Calculated properties

crystal  space group  theory  remark  result
LiK$_2$BO$_3$  No. 5  DFT-r2SCAN  -  gap slope with pressure 142 meV/GPa; calculated gap slope with log volume -6.73 eV; calculated least direct gap slope with log volume -6.66 eV; hydrostatic bulk modulus 47.5 GPa
W2MoTe4Se2  P3m1  r²SCAN+rVV10  -  gap slope with pressure 49.4 meV/GPa; calculated gap slope with log volume -1.56 eV; calculated least direct gap slope with log volume -1.56 eV; hydrostatic bulk modulus 31.6 GPa
yttrium hexacyanocobaltate(III) (YCo(CN)$_6$)  No. 194  DFT-r2SCAN  -  gap slope with pressure 25.9 meV/GPa; calculated gap slope with log volume -1.42 eV; hydrostatic bulk modulus 55.1 GPa
cobalt(II) metaphosphate (CoP$_2$O$_6$)  No. 15  r²SCAN+U  -  gap slope with pressure -19.1 meV/GPa; calculated gap slope with log volume 1.29 eV; calculated least direct gap slope with log volume 1.25 eV; log moment slope with log volume 0.01; hydrostatic bulk modulus 67.9 GPa
TiZrCa$_2$Si$_2$O$_{10}$  No. 2  DFT-r2SCAN  -  gap slope with pressure 26.4 meV/GPa; calculated gap slope with log volume -3.15 eV; calculated least direct gap slope with log volume -3.10 eV; hydrostatic bulk modulus 119 GPa
Sr$_5$Te$_4$S  No. 139  r²SCAN+rVV10  -  gap slope with pressure -66.0 meV/GPa; calculated gap slope with log volume 2.53 eV; calculated least direct gap slope with log volume 2.40 eV; hydrostatic bulk modulus 38.4 GPa
Ba3AlS4Br  Pnma  r²SCAN+rVV10  -  gap slope with pressure 16.8 meV/GPa; calculated gap slope with log volume -0.75 eV; calculated least direct gap slope with log volume -0.96 eV; hydrostatic bulk modulus 44.8 GPa
cubic K3Sb  Fm-3m  r²SCAN+rVV10  -  gap slope with pressure 270 meV/GPa; calculated gap slope with log volume -4.33 eV; calculated least direct gap slope with log volume -4.33 eV; hydrostatic bulk modulus 16.0 GPa
EuHP4O12  P-1  DFT-r2SCAN  -  gap slope with pressure 17.0 meV/GPa; calculated gap slope with log volume -0.47 eV; calculated least direct gap slope with log volume -0.56 eV; log moment slope with log volume 0.02; hydrostatic bulk modulus 27.8 GPa
BaCo2Sn2O7  C2/m  r²SCAN+U  -  gap slope with pressure 38.5 meV/GPa; calculated gap slope with log volume -6.17 eV; calculated least direct gap slope with log volume -6.17 eV; log moment slope with log volume 0.10; hydrostatic bulk modulus 160 GPa
Na$_2$MnN$_4$H$_8$  No. 14  DFT-r2SCAN  -  gap slope with pressure 113 meV/GPa; calculated gap slope with log volume -2.24 eV; calculated least direct gap slope with log volume -2.24 eV; log moment slope with log volume 0.03; hydrostatic bulk modulus 19.9 GPa
caesium tetraiodoferrate(III) (CsFeI$_4$)  No. 14  r²SCAN+U+rVV10  -  gap slope with pressure -81.4 meV/GPa; calculated gap slope with log volume 0.87 eV; calculated least direct gap slope with log volume 0.84 eV; log moment slope with log volume 0.08; hydrostatic bulk modulus 10.7 GPa
AgInTiS3  Cmcm  DFT-r2SCAN  -  gap slope with pressure -37.7 meV/GPa; calculated gap slope with log volume 2.03 eV; calculated least direct gap slope with log volume 2.03 eV; hydrostatic bulk modulus 53.9 GPa
Na3BiO4  P2/c  DFT-r2SCAN  -  gap slope with pressure 34.9 meV/GPa; calculated gap slope with log volume -2.38 eV; calculated least direct gap slope with log volume -2.78 eV; hydrostatic bulk modulus 68.2 GPa
C10H11N3O3  Cc  r²SCAN+rVV10  -  gap slope with pressure -96.1 meV/GPa; calculated gap slope with log volume 1.23 eV; calculated least direct gap slope with log volume 1.23 eV; hydrostatic bulk modulus 12.8 GPa
BaAg4S3  Cmcm  DFT-r2SCAN  -  gap slope with pressure 1.4 meV/GPa; calculated gap slope with log volume -0.07 eV; calculated least direct gap slope with log volume -0.07 eV; hydrostatic bulk modulus 49.6 GPa
Ba$_3$H$_2$As$_4$O$_{14}$  No. 15  DFT-r2SCAN  -  gap slope with pressure 56.9 meV/GPa; calculated gap slope with log volume -2.42 eV; calculated least direct gap slope with log volume -2.33 eV; hydrostatic bulk modulus 42.5 GPa
ScCuSrS$_3$  No. 63  DFT-r2SCAN  -  gap slope with pressure -11.4 meV/GPa; calculated gap slope with log volume 0.75 eV; calculated least direct gap slope with log volume -0.10 eV; hydrostatic bulk modulus 66.3 GPa
CdMgS$_2$  No. 33  DFT-r2SCAN  -  gap slope with pressure 63.8 meV/GPa; calculated gap slope with log volume -3.83 eV; calculated least direct gap slope with log volume -3.83 eV; hydrostatic bulk modulus 60.0 GPa
Tb$_6$Cs$_2$N$_2$Te$_7$  No. 12  r²SCAN+rVV10  4f levels left out  gap slope with pressure -80.1 meV/GPa; calculated gap slope with log volume 2.84 eV; calculated least direct gap slope with log volume 2.53 eV; hydrostatic bulk modulus 35.5 GPa
PaCs$_2$OCl$_5$  No. 107  r²SCAN+rVV10  -  gap slope with pressure -22.6 meV/GPa; calculated gap slope with log volume 0.31 eV; calculated least direct gap slope with log volume 0.28 eV; hydrostatic bulk modulus 13.9 GPa
Cr$_3$O$_8$  No. 12  r²SCAN+U+rVV10  -  gap slope with pressure -14.3 meV/GPa; calculated gap slope with log volume 0.37 eV; calculated least direct gap slope with log volume 0.24 eV; log moment slope with log volume 0.02; hydrostatic bulk modulus 25.7 GPa
Hf$_4$Pd$_3$SrO$_{12}$  No. 204  DFT-r2SCAN  -  gap slope with pressure 13.0 meV/GPa; calculated gap slope with log volume -2.81 eV; calculated least direct gap slope with log volume -2.84 eV; hydrostatic bulk modulus 217 GPa
Y3ScO6  Cmc21  DFT-r2SCAN  -  gap slope with pressure 2.2 meV/GPa; calculated gap slope with log volume -0.33 eV; calculated least direct gap slope with log volume -0.33 eV; hydrostatic bulk modulus 147 GPa